Simulation summary

[r2SCAN+rVV10] Sr₆PdBi₂ (P6̄2m, No. 189): net magnetic moment μ = 0.07 Bohr magnetons per atom
[DFT (r2SCAN)] ScW₂Al₄ (I4/mmm, No. 139): bulk modulus B_0 = 157 GPa
[r2SCAN+rVV10 with HSE06 band edges] cubic RbF(100) grown on rhombohedral RbPrSe₂(101̄1) (remark: 4f levels left out): valence band offset ΔE_v (positive if lower in RbPrSe₂) = -2.96 eV, conduction band offset ΔE_c (positive if lower in RbPrSe₂) = 2.27 eV
[r2SCAN+rVV10] Cs₃Y₃ZrS₈ (R3̄m, No. 166): E above hull = 4 meV/atom, E_coh = 5.18 eV/atom, crystallographic density D_x = 3.80 g/cm3
[DFT (r2SCAN)] Co₂Rh₄Pt₃ (C2/m, No. 12): Co atomic magnetic moment μ(Co) = 2.28 μB
[r2SCAN+rVV10] C7H8OS2 (Pca21): ΔE_f = -0.06 eV/atom
[DFT (r2SCAN)] ZrNiP₂ (P4/nmm, No. 129): colour parameter L* = 79, CIE a* = 0.00, b* = 2, C* = 2
[DFT (r2SCAN)] BeAg₂SnTe₄ (I4̄2m, No. 121): N(E) within ~0.2 eV of E_F = 0.097 states/eV per atom
[DFT (r2SCAN)] ZnInGaSe₂S₂ (C2, No. 5): constant-volume specific heat capacity at 298 K = 0.342 kJ/(kg K)
[hybrid DFT (HSE06)] Rb₂KMn₃Br₉ (R3̄m, No. 166): calculated direct band gap = 4.55 eV
[r2SCAN+rVV10] Ta₂MoSeS₅ (Cm, No. 8): D(E_F) = 0.44 per eV per atom
[DFT (r2SCAN)] Ca₃MnN₄ (Pmn2₁, No. 31) (remark: elastically unstable): second-order elastic constant C11 = 133 GPa, second-order elastic constant C12 = 106 GPa, second-order elastic constant C13 = 64.5 GPa, second-order elastic constant C22 = 140 GPa, second-order elastic constant C23 = 62.0 GPa, second-order elastic constant C33 = 112 GPa